First-principles data

Within GGA-PBEsol, La2Ag6AlGa3 (space group P-6m2) is found to have a volume of 19.7 Å³ per atom.
Within r2SCAN+rVV10, δ-Ni2Si(100) covered by trigonal tantalum hemicarbide (01-11) is found to have a work of separation of 3.99 J/m², a shortest distance across of 1.83 Å and a contact potential of -0.02 eV.
MnRuCoAl (space group F-43m) was studied in PET-OMat-S (machine-learned potential), where its lowest optical phonon at the zone centre (negative if imaginary) equals 220.7 cm⁻¹.
Mn3Cr2Si3O12 garnet was studied in r2SCAN+U, where its quadrupole coupling size (Cr) equals 1.45 MHz, its highest NQR line (Cr) equals 0.727 MHz, its field gradient Vzz (Si) equals -1.75 ×10²¹ V/m², its field gradient's asymmetry (Si) equals 0.00, its field gradient Vzz (O) equals 5.61 ×10²¹ V/m² and its field gradient's asymmetry (O) equals 0.44.
Within r2SCAN with HSE06's shift, amorphous As19Ge6Se75 (remark: a learned potential made the glass; this method failed a lab check: Tauc gap, between like materials) is found to have a calculated Tauc gap of 1.607 eV.
HgCd3S4 (space group P-43m) was studied in r2SCAN+rVV10, where its energy above hull equals 15 meV/atom, its cohesive energy equals 2.76 eV/atom, its density equals 5.49 g/cm³ and its formation energy with spin-orbit coupling equals -0.637 eV/atom.
body-centered cubic palladium was studied in r²SCAN, where its density of states within about 0.2 eV of the Fermi level equals 1.240 states/eV per atom and its mean Fermi velocity equals 4.879 10⁵ m/s.
Within GGA-PBEsol, a neutral scandium vacancy in CaScSb (space group I4/mmm) (calculated in a cell of 30 atoms) is found to have a density of states within about 0.4 eV of the Fermi level of 0.906 states/eV per atom.
Ge substituting for Bi in Mg2Au3Bi (space group P4/mmm) (1 in 4) was studied in r2SCAN+SOC, where its density of states within about 0.4 eV of the Fermi level equals 0.363 states/eV per atom.
YNiB (space group P213) (spin-restricted) was studied in r²SCAN, where its density equals 6.06 g/cm³, its cohesive energy equals 5.47 eV/atom and its states at Fermi level equals 0.324 per eV per atom.
LaBiSe3 (space group P21/m) was studied in r2SCAN+rVV10, where its distance to the next valence band equals 0.50 eV.
Within r2SCAN with spin–orbit coupling, TiMnGa2 (space group P4/mmm) is found to have an orbital moments (spins along a, Ti) of -0.006 μB.
Electrons in Y4TiO4Se4 (space group C2/m) was studied in HSE06 with spin–orbit coupling, where its Seebeck coefficient at 900 K (doping 1e+18 per cm³) equals -623 μV/K, its Seebeck coefficient at 900 K (doping 1e+19 per cm³) equals -453 μV/K, its Seebeck coefficient at 900 K (doping 1e+20 per cm³) equals -254 μV/K and its Seebeck coefficient at 900 K (doping 1e+21 per cm³) equals -42 μV/K.
Pd4AuB (space group C2/c) was studied in r²SCAN, where its bulk modulus equals 171 GPa.
amorphous Al2O3-MgO-SiO2 (31.2 mol% MgO and 27 mol% SiO2, balance Al2O3) was studied in HSE (remark: a learned potential made the glass), where its calculated gap with tail states equals 5.159 eV.
Within r²SCAN, Ga4AlAs5 (space group I-4) is found to have a volume of 22.8 Å³ per atom.
Ti6O (space group P-31m) (-2% axial strain in the [11-20] direction) was studied in r²SCAN, where its lowest optical phonon at the zone centre (negative if imaginary) equals 152.0 cm⁻¹.
Within r²SCAN, Na2InGaF6 (space group R3) is found to have an energy above hull of 60 meV/atom, a cohesive energy of 3.99 eV/atom and a density of 3.85 g/cm³.
RaZn2P2 (space group I4/mmm) was studied in HSE, where its calculated band gap equals 0.68 eV.
Within r²SCAN, Y2Ir3AuGe4 (space group P-4m2) is found to have a states at the Fermi level per eV per atom of its element (Y 4d) of 0.56, a states at the Fermi level per eV per atom of its element (Ir 5d) of 0.53, a states at the Fermi level per eV per atom of its element (Au 5d) of 0.21, a states at the Fermi level per eV per atom of its element (Ge 4s) of 0.023 and a states at the Fermi level per eV per atom of its element (Ge 4p) of 0.29.
wolframite-type gallium tantalate was studied in SOGGA, where its mean electron mass equals 0.90 electron masses.
C3H3F3NNaO3S (space group Pnma) was studied in r2SCAN+rVV10, where its vibrational free energy (50 K) equals 139 meV/atom, its vibrational free energy (100 K) equals 136 meV/atom, its vibrational free energy (200 K) equals 125 meV/atom, its vibrational free energy (298 K) equals 108 meV/atom, its vibrational free energy (600 K) equals 28 meV/atom and its vibrational free energy (1000 K) equals -123 meV/atom.
Within r²SCAN, Ca7Mg2SN5 (space group P1) (distant pair) (remark: doubtful: the cells may differ in a second way, such as a distortion that only some of them made, so their differences needn't come from the stated change) is found to have an interaction energy of the pair (negative for attraction) of 0.300 eV.
Within r2SCANh, ZnGa14GeN16 (space group P-4m2) is found to have a calculated band gap with spin-orbit coupling of 1.62 eV, a density of 6.13 g/cm³ and an energy above competing phases of 45 meV/atom.
Na6VI8 (space group Fm-3m) was studied in r2SCAN+U+rVV10, where its mean spins with what they induce (V) equals 3 μB.
Ca2Ag3AsO6 (space group C2/m) was studied in r²SCAN, where its static permittivity equals 8.6.
Bi4Se3S3 (space group Pmc21) was studied in r2SCAN+rVV10 shifted to the HSE06 gap, where its refractive index at 589 nm (along a) equals 5.08, its refractive index at 589 nm (along b) equals 5.06 and its refractive index at 589 nm (along c) equals 4.49.
Within r²SCAN, Ca3Pd3Au (space group Cmcm) is found to have an electrons per atom (filled shells, Pd 4d) of 9.6, a band centre from the Fermi level (filled shells, Pd 4d) of -2.75 eV, an electrons per atom (filled shells, Au 5d) of 9.8 and a band centre from the Fermi level (filled shells, Au 5d) of -4.47 eV.
Ti2Co2NiCuIn2 (space group P-4m2) (double counting: fixed, bands: r2scan, kelvin: 600) was studied in r2SCAN+DMFT at 600 K with a fixed double counting, paramagnetic, where its paramagnet's gap by DMFT equals 0.0 eV, its paramagnet's largest lasting local moment along one axis by DMFT equals 0.49 μB and its largest instantaneous local moment along one axis by DMFT equals 1.58 μB.
Within r²SCAN, Au8Ba2Bi3P (space group Pm) is found to have a density of states within about 0.4 eV of the Fermi level of 0.266 states/eV per atom.
NiCr5S8 (space group P2/m) was studied in r²SCAN, where its bulk modulus equals 82 GPa.
Within r²SCAN, Sc4RhPd2 (space group R-3m) is found to have a width of hyperbolic range of 0.00 eV and a mean interband ε2 from 800 to 2500 nm of 38.